Simulation summary

Li2MnCr3O8 (C2/m) / r2SCAN+U / energy above the convex hull 12 meV atom⁻¹ / N(EF) 0.07 per eV per atom / bare electronic specific heat coefficient γ 2.2 mJ/(mol K²) / ρ 4.26 g/cm3
YbMgSi (Pnma, #62) / r²SCAN / energy above the convex hull 13 meV atom⁻¹ / crystal binding energy relative to isolated atoms 3.33 eV atom⁻¹ / N(EF) 0.74 per eV per atom / bare electronic specific heat coefficient γ 5.22 mJ/(mol K²) / ρ 5.73 g/cm3 / formation energy with SOC -0.535 eV atom⁻¹
Sn6PTe3S2 (C2/m, #12) / r2SCAN+rVV10 / energy above the convex hull 71 meV atom⁻¹ / crystal binding energy relative to isolated atoms 3.42 eV atom⁻¹ / N(EF) 0.29 per eV per atom / bare electronic specific heat coefficient γ 8.2 mJ/(mol K²) / ρ 6.10 g/cm3 / formation energy with SOC -0.244 eV atom⁻¹
SrPt6B2 (P6/mmm, #191) / r²SCAN / energy above the convex hull 0.0 meV atom⁻¹ / crystal binding energy relative to isolated atoms 5.98 eV atom⁻¹ / N(EF) 0.28 per eV per atom / bare electronic specific heat coefficient γ 5.94 mJ/(mol K²) / ρ 14.07 g/cm3 / formation energy with SOC -0.573 eV atom⁻¹
Ti2GeC MAX phase (P6_3/mmc, #194) / r²SCAN / energy above the convex hull 0.0 meV atom⁻¹ / crystal binding energy relative to isolated atoms 6.10 eV atom⁻¹ / N(EF) 0.39 per eV per atom / bare electronic specific heat coefficient γ 3.72 mJ/(mol K²) / ρ 5.63 g/cm3 [expt.: Sommerfeld coefficient = 4.8 mJ/(mol K²) (MAX phase, low-temperature heat capacity), density = 5.68 g/cm³ (theoretical density from lattice parameters)]
Ho5Ni2In4 (Pbam, #55) / r²SCAN / energy above the convex hull 1 meV atom⁻¹ / N(EF) 0.60 per eV per atom / bare electronic specific heat coefficient γ 15.6 mJ/(mol K²) / ρ 9.30 g/cm3
Y4CI5 (C2/m, #12) / r2SCAN+rVV10 / energy above the convex hull 0.0 meV atom⁻¹ / crystal binding energy relative to isolated atoms 4.56 eV atom⁻¹ / N(EF) 0.44 per eV per atom / bare electronic specific heat coefficient γ 10.4 mJ/(mol K²) / ρ 5.48 g/cm3 / formation energy with SOC -1.311 eV atom⁻¹
Ba3Pd2Ga2 (Immm, #71) / r²SCAN / energy above the convex hull 48 meV atom⁻¹ / crystal binding energy relative to isolated atoms 3.43 eV atom⁻¹ / N(EF) 0.49 per eV per atom / bare electronic specific heat coefficient γ 8.12 mJ/(mol K²) / ρ 6.04 g/cm3
MnFe3As4 (Pm) / r²SCAN / energy above the convex hull 38 meV atom⁻¹ / crystal binding energy relative to isolated atoms 3.74 eV atom⁻¹ / N(EF) 0.29 per eV per atom / bare electronic specific heat coefficient γ 5.52 mJ/(mol K²) / ρ 7.37 g/cm3
Ti5PdZn2 (I4/mmm, #139) / r²SCAN / energy above the convex hull 78 meV atom⁻¹ / crystal binding energy relative to isolated atoms 4.04 eV atom⁻¹ / N(EF) 0.91 per eV per atom / bare electronic specific heat coefficient γ 17.20 mJ/(mol K²) / ρ 6.22 g/cm3
MgTiPd14 (P4/mmm, #123) / r²SCAN / energy above the convex hull 23 meV atom⁻¹ / crystal binding energy relative to isolated atoms 4.29 eV atom⁻¹ / N(EF) 0.91 per eV per atom / bare electronic specific heat coefficient γ 34.2 mJ/(mol K²) / ρ 10.85 g/cm3
Nb3Ru3Pd2 (Pmmm, #47) / r²SCAN / energy above the convex hull 99 meV atom⁻¹ / crystal binding energy relative to isolated atoms 6.05 eV atom⁻¹ / N(EF) 0.78 per eV per atom / bare electronic specific heat coefficient γ 14.72 mJ/(mol K²) / ρ 10.76 g/cm3
ZrCu6Ga6 (Immm, #71) / r²SCAN / energy above the convex hull 0.0 meV atom⁻¹ / crystal binding energy relative to isolated atoms 3.82 eV atom⁻¹ / N(EF) 0.22 per eV per atom / bare electronic specific heat coefficient γ 6.8 mJ/(mol K²) / ρ 8.19 g/cm3
Gd2Re2C3 (C2/m) / r²SCAN / energy above the convex hull 0.0 meV atom⁻¹ / crystal binding energy relative to isolated atoms 6.94 eV atom⁻¹ / N(EF) 0.35 per eV per atom / bare electronic specific heat coefficient γ 5.74 mJ/(mol K²) / ρ 11.78 g/cm3 / formation energy with SOC -0.352 eV atom⁻¹
RhAgIn2 (P4/mmm) / r²SCAN / energy above the convex hull 114 meV atom⁻¹ / crystal binding energy relative to isolated atoms 3.49 eV atom⁻¹ / N(EF) 0.52 per eV per atom / bare electronic specific heat coefficient γ 4.92 mJ/(mol K²) / ρ 10.06 g/cm3
MgMnPt2 (Cmmm, #65) / r²SCAN / energy above the convex hull 20 meV atom⁻¹ / crystal binding energy relative to isolated atoms 4.89 eV atom⁻¹ / N(EF) 0.26 per eV per atom / bare electronic specific heat coefficient γ 2.40 mJ/(mol K²) / ρ 12.9 g/cm3 / formation energy with SOC -0.784 eV atom⁻¹
Tl2Pu2Cl7 (Cmmm, #65) / r2SCAN+U / energy above the convex hull 36 meV atom⁻¹ / N(EF) 0.71 per eV per atom / bare electronic specific heat coefficient γ 18.4 mJ/(mol K²) / ρ 5.60 g/cm3 / Fermi-level DOS including spin-orbit effects 0.81 per eV per atom
Y6SiS4 (Cmcm) / r²SCAN / energy above the convex hull 27 meV atom⁻¹ / crystal binding energy relative to isolated atoms 5.58 eV atom⁻¹ / N(EF) 0.56 per eV per atom / bare electronic specific heat coefficient γ 14.5 mJ/(mol K²) / ρ 4.59 g/cm3
Ta2Mn3Ge (P6_3/mmc, #194) / r²SCAN / energy above the convex hull 0.0 meV atom⁻¹ / crystal binding energy relative to isolated atoms 5.14 eV atom⁻¹ / N(EF) 0.75 per eV per atom / bare electronic specific heat coefficient γ 10.68 mJ/(mol K²) / ρ 11.9 g/cm3 / formation energy with SOC -0.226 eV atom⁻¹
CsCl-type YMg / r²SCAN / energy above the convex hull 0.0 meV atom⁻¹ / crystal binding energy relative to isolated atoms 3.03 eV atom⁻¹ / N(EF) 1.20 per eV per atom / bare electronic specific heat coefficient γ 5.64 mJ/(mol K²) / ρ 3.39 g/cm3
Sc5CoGa2 (Pbam, #55) / r²SCAN / energy above the convex hull 58 meV atom⁻¹ / crystal binding energy relative to isolated atoms 4.27 eV atom⁻¹ / N(EF) 0.44 per eV per atom / bare electronic specific heat coefficient γ 8.24 mJ/(mol K²) / ρ 4.51 g/cm3
CuAuSb (P4/nmm) / r²SCAN / energy above the convex hull 70 meV atom⁻¹ / crystal binding energy relative to isolated atoms 3.27 eV atom⁻¹ / N(EF) 0.39 per eV per atom / bare electronic specific heat coefficient γ 2.73 mJ/(mol K²) / ρ 11.34 g/cm3 / formation energy with SOC 0.017 eV atom⁻¹
Ni6AlAs (P4/mmm) / r²SCAN / energy above the convex hull 34 meV atom⁻¹ / crystal binding energy relative to isolated atoms 4.59 eV atom⁻¹ / N(EF) 0.56 per eV per atom / bare electronic specific heat coefficient γ 10.56 mJ/(mol K²) / ρ 8.56 g/cm3
Ni4Ga3Ge (R3, #146) / r²SCAN / energy above the convex hull 12 meV atom⁻¹ / crystal binding energy relative to isolated atoms 4.23 eV atom⁻¹ / N(EF) 0.24 per eV per atom / bare electronic specific heat coefficient γ 4.56 mJ/(mol K²) / ρ 8.73 g/cm3